Computed values

We ran r²SCAN on BaAlSi (Pnma) and found that its Fermi-level density of states is 0.26 per eV per atom.
We ran r²SCAN on Sc3Ag8 (C2/m) and found that its Fermi-level density of states is 0.47 per eV per atom.
We ran r²SCAN on MnRhPdAl (I-4m2) and found that its Fermi-level density of states is 0.15 per eV per atom.
When TaNbZn (Cmme) is calculated with r²SCAN, the Fermi-level density of states is 0.77 per eV per atom.
When MgAg2Ga2 (R-3m) is calculated with r²SCAN, the Fermi-level density of states is 0.27 per eV per atom.
We ran r²SCAN on Mg8Pt2Au (C2/m) and found that its Fermi-level density of states is 0.34 per eV per atom.
When MgPdSi2 (P21/m) is calculated with r²SCAN, the Fermi-level density of states is 0.23 per eV per atom.
We ran r²SCAN on YRhAl (Pnma) and found that its Fermi-level density of states is 0.47 per eV per atom.